DFT results

formula, symmetry, functional, result
EuMgRh, P-62m, r2SCAN, Mg quadrupolar coupling magnitude 3.07 MHz; highest NQR transition frequency for Mg 0.903 MHz
Cs₂PaI₄Br₂, C2/m, r²SCAN+rVV10, I quadrupolar coupling magnitude 195 MHz; highest NQR transition frequency for I 55.7 MHz; principal component of the electric field gradient at the bromine site 6.48 ×10²¹ V/m²; asymmetry parameter η of the Br EFG tensor 0.74; Br quadrupolar coupling magnitude 48.4 MHz; highest NQR transition frequency for Br 26.3 MHz
ScNiRu₂C, P4/mmm, r2SCAN, Ni quadrupolar coupling magnitude 14.6 MHz; highest NQR transition frequency for Ni 7.32 MHz; principal component of the electric field gradient at the ruthenium site 7.93 ×10²¹ V/m²; asymmetry parameter η of the Ru EFG tensor 0.48; Ru quadrupolar coupling magnitude 88.3 MHz; highest NQR transition frequency for Ru 25.4 MHz
C17H15BrO3S, P-1, r²SCAN+rVV10, Br quadrupolar coupling magnitude 543 MHz; highest NQR transition frequency for Br 272 MHz